Simulation summary

r2SCAN+rVV10 run on Ga1 Ge1 I1 (space group Cmcm) finished: electron effective mass along the a axis = 0.11 m0, me* along c = 0.44 m0, me* along b = 0.45 m0
DFT-r2SCAN run on Pt3 W1 Zn2 (space group P4/mmm) finished: (ρλ)_max (worst transport axis) = 11.4 ×10⁻¹⁶ Ω m²
DFT-r2SCAN run on MgTa2O6 (space group Pbcn), at 300 K finished: κL,a = 5.3 W/(m·K), lattice thermal conductivity κl in the b direction = 5.8 W/(m·K), lattice thermal conductivity along the c axis = 9.1 W/(m·K)
HSE06+BSE run on monoclinic indium tantalate, -0.5% biaxial strain in the (001) plane finished: Eb (lowest direct exciton) = 0.532 eV, excitation energy of the lowest-lying bright excitonic state = 5.043 eV, RI at 589 nm (incl. excitons) = 2.233
DFT-r2SCAN run on Ba2BiAlTe5 (space group Cmc21) finished: r2SCAN gap without SOC = 1.54 eV
DFT-r2SCAN run on Nb4 Ta3 W1 (space group P4/mmm) finished: elastic stiffness constant C11 = 264 GPa, elastic stiffness constant C12 = 180 GPa, elastic stiffness constant C13 = 160 GPa, elastic stiffness constant C33 = 284 GPa, elastic stiffness constant C44 = 41.2 GPa, elastic stiffness constant C66 = 63.5 GPa
r2SCAN+rVV10 run on fcc copper (111) on a CaCu5-type ThIr5 (0001) substrate, lattice match 3 finished: work of separation = 4.38 J m-2, shortest nearest-neighbour distance across the interface = 2.56 Å, contact potential difference V_CPD = -0.770 eV
DFT-r2SCAN run on Ag1 Al8 Y3 (space group R3m) finished: unscreened intraband plasma energy = 3.05 eV, minimum unscreened ħω_p over polarizations = 2.46 eV, energy of the lowest plasmon mode = 14.30 eV, −ε′/ε″ (633 nm) = 0.08, solar-weighted absorptance of an optically thick sample = 36 %, visible light transmittance of a 10 nm film = 16 %